DFT results

ordered Mg₀.₇₅Cd₀.₂₅O (Cmmm, #65) by DFT (r2SCAN) -> energy above hull (E_hull) 77 meV atom⁻¹, cohesive energy 4.66 eV atom⁻¹, calculated density 5.00 g cm⁻³
triclinic CuWO4 (P-1) by DFT (r2SCAN) -> energy above hull (E_hull) 4 meV atom⁻¹, cohesive energy 5.67 eV atom⁻¹, calculated density 7.74 g cm⁻³, formation energy per atom including spin-orbit coupling -1.786 eV atom⁻¹ [experimental value: density 7.5 g/cm³ (298 K), formation enthalpy -1105 kJ/mol (298 K)]
TiP₄O₁₂ (C2/c, #15) by DFT (r2SCAN) -> energy above hull (E_hull) 23 meV atom⁻¹, cohesive energy 5.51 eV atom⁻¹, calculated density 2.82 g cm⁻³
BaPb3Cl8 (I4/mmm) by r2SCAN+rVV10 -> energy above hull (E_hull) 35 meV atom⁻¹, cohesive energy 3.66 eV atom⁻¹, calculated density 4.96 g cm⁻³, formation energy per atom including spin-orbit coupling -1.737 eV atom⁻¹
MgCoP₄O₁₂ (C2/c, #15) by r2SCAN+U -> energy above hull (E_hull) 0.0 meV atom⁻¹, calculated density 3.11 g cm⁻³
NaLi₂RhF₆ (R3, #146) by DFT (r2SCAN) -> energy above hull (E_hull) 26 meV atom⁻¹, cohesive energy 4.11 eV atom⁻¹, calculated density 3.78 g cm⁻³
DyCuS₂ (Pnma, #62) by DFT (r2SCAN) (remark: 4f levels left out) -> energy above hull (E_hull) 0.0 meV atom⁻¹, calculated density 5.85 g cm⁻³
AgCuSe (copper silver selenide) (Pnma, #62) by DFT (r2SCAN) -> energy above hull (E_hull) 27 meV atom⁻¹, cohesive energy 3.22 eV atom⁻¹, calculated density 7.22 g cm⁻³ [experimental value: AgCuSe (eucairite): density 7.7 g/cm³]
Na2ThPuF8 (I-4m2) by r2SCAN+U -> energy above hull (E_hull) 43 meV atom⁻¹, calculated density 6.24 g cm⁻³
CsHgHF6 (Cm) by DFT (r2SCAN) -> energy above hull (E_hull) 0.0 meV atom⁻¹, cohesive energy 2.68 eV atom⁻¹, calculated density 5.05 g cm⁻³, formation energy per atom including spin-orbit coupling -1.720 eV atom⁻¹
CsCrTiF₆ (C2, #5) by r2SCAN+U -> energy above hull (E_hull) 8 meV atom⁻¹, calculated density 3.82 g cm⁻³
KYO₂ (P6₃/mmc, #194) by DFT (r2SCAN) -> energy above hull (E_hull) 0.0 meV atom⁻¹, cohesive energy 5.67 eV atom⁻¹, calculated density 4.15 g cm⁻³
La₄O₃Br₄ (Pmm2, #25) by DFT (r2SCAN) -> energy above hull (E_hull) 4 meV atom⁻¹, cohesive energy 5.67 eV atom⁻¹, calculated density 5.94 g cm⁻³
FeGeSi₃₀ (P1, #1) by DFT (r2SCAN) -> energy above hull (E_hull) 107 meV atom⁻¹, cohesive energy 4.56 eV atom⁻¹, calculated density 2.51 g cm⁻³
Ga₄VO₈ (C2/m, #12) by r2SCAN+U -> energy above hull (E_hull) 0.0 meV atom⁻¹, calculated density 5.31 g cm⁻³
CsGdZnPo3 (Cmcm) by r2SCAN+rVV10 -> energy above hull (E_hull) 0.0 meV atom⁻¹, cohesive energy 3.39 eV atom⁻¹, calculated density 7.14 g cm⁻³, formation energy per atom including spin-orbit coupling -0.951 eV atom⁻¹
La₂SnCl₂ (P3̄m1, #164) by r2SCAN+rVV10 -> energy above hull (E_hull) 24 meV atom⁻¹, cohesive energy 4.87 eV atom⁻¹, calculated density 5.09 g cm⁻³, formation energy per atom including spin-orbit coupling -1.961 eV atom⁻¹
Cs₂MnNb₆Cl₁₈ (R3̄, #148) by r2SCAN+U -> energy above hull (E_hull) 0.0 meV atom⁻¹, calculated density 3.84 g cm⁻³
AgPuF₆ (P3̄1c, #163) by r2SCAN+U -> energy above hull (E_hull) 96 meV atom⁻¹, calculated density 5.30 g cm⁻³
FrNiCoF6 (Imma) by r2SCAN+U -> energy above hull (E_hull) 0.0 meV atom⁻¹, calculated density 5.47 g cm⁻³, formation energy per atom including spin-orbit coupling -2.460 eV atom⁻¹
Bi₂MnBr₈ (C2/m, #12) by r2SCAN+U+rVV10 -> energy above hull (E_hull) 27 meV atom⁻¹, calculated density 5.59 g cm⁻³, formation energy per atom including spin-orbit coupling -0.840 eV atom⁻¹
Sr₂AgTcO₆ (P2₁/c, #14) by DFT (r2SCAN) -> energy above hull (E_hull) 17 meV atom⁻¹, cohesive energy 5.01 eV atom⁻¹, calculated density 5.76 g cm⁻³
Li₂CdPuCl₈ (P2/m, #10) by r2SCAN+U -> energy above hull (E_hull) 32 meV atom⁻¹, calculated density 3.65 g cm⁻³
Na3TaSe2S2 (Fmm2) by r2SCAN+rVV10 -> energy above hull (E_hull) 16 meV atom⁻¹, cohesive energy 4.15 eV atom⁻¹, calculated density 4.08 g cm⁻³, formation energy per atom including spin-orbit coupling -1.233 eV atom⁻¹
NaEuTiNbO₆F (Imma, #74) by DFT (r2SCAN) -> energy above hull (E_hull) 22 meV atom⁻¹, cohesive energy 6.08 eV atom⁻¹, calculated density 5.28 g cm⁻³
KCu₂InCl₈ (P1̄, #2) by r2SCAN+rVV10 -> energy above hull (E_hull) 53 meV atom⁻¹, cohesive energy 3.10 eV atom⁻¹, calculated density 2.92 g cm⁻³
FeN (iron mononitride) (F4̄3m, #216) by DFT (r2SCAN) -> energy above hull (E_hull) 0.0 meV atom⁻¹, cohesive energy 4.88 eV atom⁻¹, calculated density 5.30 g cm⁻³
Tl₂AcNpSe₄ (P2/m, #10) by r2SCAN+rVV10 -> energy above hull (E_hull) 25 meV atom⁻¹, cohesive energy 4.53 eV atom⁻¹, calculated density 7.71 g cm⁻³, formation energy per atom including spin-orbit coupling -1.429 eV atom⁻¹
RbNaMgCl₄ (P2₁/m, #11) by r2SCAN+rVV10 -> energy above hull (E_hull) 82 meV atom⁻¹, cohesive energy 3.47 eV atom⁻¹, calculated density 2.34 g cm⁻³
Tm₂Te₃ (thulium(III) telluride) (Fddd, #70) by r2SCAN+rVV10 (remark: 4f levels left out) -> energy above hull (E_hull) 0.0 meV atom⁻¹, calculated density 7.25 g cm⁻³, formation energy per atom including spin-orbit coupling -1.619 eV atom⁻¹
PuNBr (P4/nmm, #129) by r2SCAN+rVV10 -> energy above hull (E_hull) 0.0 meV atom⁻¹, cohesive energy 5.09 eV atom⁻¹, calculated density 9.33 g cm⁻³, formation energy per atom including spin-orbit coupling -1.793 eV atom⁻¹
Na₃YbAt₆ (C2, #5) by r2SCAN+rVV10 (remark: One compound that might be among its lowest competing phases, Yb6At13 (structure by analogy, space group P-1, with 38 atoms in its primitive cell), went uncalculated, so the energy above the hull may be too low) -> energy above hull (E_hull) 25 meV atom⁻¹